DFT results

1. AcF2I (P-3m1, #164): HSE06+D3(BJ) volume of the conventional unit cell (8 atoms) 186.0 Å³
2. ZnAl2GeSb4 (Pmn21, #31): r2SCAN+rVV10 volume of the conventional unit cell 458.4 Å³, number of atoms in the cell 16
3. TiNbNi2Si4 (P2/m): DFT-PBE volume of the conventional unit cell 109.9 Å³, number of formula units Z 1
4. rutile-type osmium(IV) oxide: DFT-PBEsol volume of the conventional unit cell (6 atoms) 63.83 Å³, volume per atom 10.64 Å³
5. alpha-lithium gallium oxide: DFT-PBE volume of the conventional unit cell (hexagonal axes) 109.9 Å³, number of formula units Z 3
6. 3C-carborundum: vdW-DF-cx volume of the conventional unit cell (Z = 4) 84.81 Å³, volume per atom 10.60 Å³
7. C54 titanium digermanide: DFT-r2SCAN volume of the conventional unit cell (24 atoms) 379.9 Å³
8. double perovskite Sr2NiTeO6 (C2/m, #12): r2SCAN+U volume of the conventional unit cell (Z = 2) 248.4 Å³
9. lead tin sulfide (Pb7SnS8) (P4/mmm, #123): DFT-r2SCAN volume of the conventional unit cell 423.7 Å³, number of atoms in the cell 16
10. barium yttrium gallium oxide (Ba6Y2Ga4O15) (P2/c, #13): DFT-r2SCAN volume of the conventional unit cell 878.0 Å³, number of formula units Z 2, volume per atom 16.26 Å³
11. C2ZnN2S2 (P21/c, #14): MACE-MPA-0+D3(BJ) (machine-learned potential) volume of the conventional unit cell (14 atoms) 253.5 Å³, volume per atom 18.11 Å³
12. YFI2 (P63/mmc, #194): rVV10 volume of the conventional unit cell 226.8 Å³, number of formula units Z 2
13. cobalt germanide (Co7Ge) (Im-3m, #229): DFT-r2SCAN volume of the conventional unit cell (Z = 2) 180.5 Å³, volume per atom 11.28 Å³
14. hexagonal tungsten monocarbide: MS-PBEl volume of the conventional unit cell (Z = 1) 20.83 Å³
15. scandium cobalt titanium silicide (ScCoTiSi2) (C2/m, #12): DFT-r2SCAN volume of the conventional unit cell 296.2 Å³, number of atoms in the cell 20, volume per atom 14.81 Å³
16. orthorhombic PtSi (Pnma): DFT-PBE volume of the conventional unit cell (Z = 4) 123.0 Å³
17. AGS (P-4m2, #115): DFT-PBEsol volume of the conventional unit cell (Z = 1) 83.51 Å³
18. lithium lutetium telluride (LiLu2Te3) (Immm, #71): r2SCAN+rVV10 volume of the conventional unit cell 323.9 Å³, number of atoms in the cell 12
19. ordered Ge2Sn1.5Si1.5C3 (Cm, #8): DFT-PBEsol volume of the conventional unit cell 484.7 Å³, number of atoms in the cell 32
20. scandium tantalum nitride (Sc4TaN5) (Immm, #71): DFT-PBEsol volume of the conventional unit cell (Z = 2) 217.8 Å³, volume per atom 10.89 Å³
21. intermetallic LiRuGa2 (Fm-3m, #225): DFT-r2SCAN volume of the conventional unit cell (Z = 4) 216.1 Å³, volume per atom 13.51 Å³
22. gold scandium oxide (Au3ScO6) (P-1, #2): DFT-r2SCAN volume of the conventional unit cell 134.9 Å³, number of atoms in the cell 10, volume per atom 13.49 Å³
23. potassium magnesium chloride (K2MgCl4) (I4/mmm, #139): DFT-PBEsol volume of the conventional unit cell 372.0 Å³, number of atoms in the cell 14, volume per atom 26.57 Å³
24. Ag4Zn3 (I4/mmm): DFT-PBEsol volume of the conventional unit cell (Z = 2) 215.6 Å³